Q: What does r²SCAN+rVV10 give for monoclinic Na2TeO3 (sodium tellurite) (space group No. 14)?
A: The calculated density is 4.36 g/cm^3 and the atomization energy per atom is 3.88 eV/atom.

Task: estimate the r²SCAN+rVV10 result for trigonal Si5As3H (space group No. 164).
Answer: calculated density 3.18 g/cm^3, decomposition energy (negative if stable) 36 meV per atom and atomization energy per atom 4.00 eV/atom

Task: estimate the r2SCAN meta-GGA result for tetragonal Pt4La3Ge16 (space group No. 139).
Answer: calculated density 8.37 g/cm^3, atomization energy per atom 4.66 eV/atom and total density of states (TDOS) at EF 0.157 per eV per atom

Task: estimate the r2SCAN meta-GGA result for orthorhombic W9Ce2O27 (space group No. 65).
Answer: calculated density 7.66 g/cm^3, decomposition energy (negative if stable) -4 meV per atom, atomization energy per atom 6.63 eV/atom and total density of states (TDOS) at EF 0.18 per eV per atom

Task: estimate the r2SCAN meta-GGA result for cubic PdKCsI6 (space group No. 216).
Answer: calculated density 3.84 g/cm^3, decomposition energy (negative if stable) 159 meV per atom and atomization energy per atom 2.21 eV/atom

Q: What does r2SCAN meta-GGA give for alpha-cesium chromium triiodide?
A: The calculated density is 4.70 g/cm^3, the decomposition energy (negative if stable) is 16 meV per atom, the atomization energy per atom is 2.67 eV/atom and the total density of states (TDOS) at EF is 0.47 per eV per atom.

Q: What does r²SCAN+D4 give for NH4SF3 (space group C2/m)?
A: The calculated density is 1.49 g/cm^3.

Q: What does r2SCAN meta-GGA give for LaIrGeO (space group P4/nmm)?
A: The calculated density is 9.39 g/cm^3, the decomposition energy (negative if stable) is -48 meV per atom and the total density of states (TDOS) at EF is 0.19 per eV per atom.

Q: What does r2SCAN meta-GGA give for orthorhombic MnFeO4H2 (space group No. 43)?
A: The calculated density is 4.44 g/cm^3, the decomposition energy (negative if stable) is 30 meV per atom and the atomization energy per atom is 4.54 eV/atom.

Q: What does r2SCAN meta-GGA give for Ba2ThGeO6 (space group Fm-3m)?
A: The calculated density is 7.53 g/cm^3, the decomposition energy (negative if stable) is 126 meV per atom and the atomization energy per atom is 6.13 eV/atom.

Q: What does r2SCAN meta-GGA give for hexagonal ZnKP (space group No. 194)?
A: The calculated density is 3.10 g/cm^3 and the atomization energy per atom is 2.50 eV/atom.

Q: What does r²SCAN+rVV10 give for trigonal Tl3O2 (space group No. 164)?
A: The calculated density is 10.69 g/cm^3, the decomposition energy (negative if stable) is 142 meV per atom, the atomization energy per atom is 3.12 eV/atom and the total density of states (TDOS) at EF is 0.54 per eV per atom.

Task: estimate the r²SCAN+rVV10 result for NH4VHCl2 (space group P21/m).
Answer: calculated density 2.20 g/cm^3 and atomization energy per atom 3.43 eV/atom

Task: estimate the r²SCAN+rVV10 result for tetragonal RuLaGe (space group No. 129).
Answer: calculated density 7.93 g/cm^3, decomposition energy (negative if stable) -19 meV per atom, atomization energy per atom 5.74 eV/atom and total density of states (TDOS) at EF 0.79 per eV per atom

Task: estimate the r2SCAN meta-GGA result for Zr5CSb3 (space group P63/mcm).
Answer: calculated density 7.70 g/cm^3, decomposition energy (negative if stable) -11 meV per atom, atomization energy per atom 5.74 eV/atom and total density of states (TDOS) at EF 0.69 per eV per atom

Task: estimate the vdW-DF3-opt2 result for tetragonal CuBi2O2Br3 (space group No. 81).
Answer: calculated density 7.18 g/cm^3 and decomposition energy (negative if stable) 27 meV per atom

Q: What does DFT (PBE) give for tetragonal CoFeY (space group No. 129)?
A: The calculated density is 6.40 g/cm^3, the decomposition energy (negative if stable) is 70 meV per atom, the atomization energy per atom is 4.79 eV/atom and the total density of states (TDOS) at EF is 0.91 per eV per atom.

Task: estimate the r2SCAN meta-GGA result for hexagonal Pt4LaB (space group No. 191).
Answer: calculated density 15.39 g/cm^3, atomization energy per atom 6.36 eV/atom and total density of states (TDOS) at EF 0.28 per eV per atom

Q: What does r²SCAN+U give for KCoMnF7 (space group Imma)?
A: The calculated density is 3.31 g/cm^3.

Q: What does r2SCAN meta-GGA give for monoclinic CdNa2GeO4 (space group No. 7)?
A: The calculated density is 4.21 g/cm^3, the decomposition energy (negative if stable) is 0 meV per atom and the atomization energy per atom is 4.08 eV/atom.

Q: What does r²SCAN+rVV10 give for tetragonal LaNaTe4 (space group No. 125)?
A: The calculated density is 5.76 g/cm^3, the decomposition energy (negative if stable) is 16 meV per atom and the atomization energy per atom is 3.67 eV/atom.

Q: What does r²SCAN+rVV10 give for rhombohedral Al6Li5H4 (space group No. 166)?
A: The calculated density is 1.89 g/cm^3, the atomization energy per atom is 2.91 eV/atom and the total density of states (TDOS) at EF is 0.162 per eV per atom.

Q: What does r2SCAN meta-GGA give for hexagonal KHgCO3F (space group No. 174)?
A: The calculated density is 4.94 g/cm^3, the decomposition energy (negative if stable) is -35 meV per atom and the atomization energy per atom is 4.22 eV/atom.

Task: estimate the r2SCAN meta-GGA result for monoclinic Ga3Mo2Ti3H (space group No. 12).
Answer: calculated density 7.22 g/cm^3, decomposition energy (negative if stable) 92 meV per atom, atomization energy per atom 4.36 eV/atom and total density of states (TDOS) at EF 0.51 per eV per atom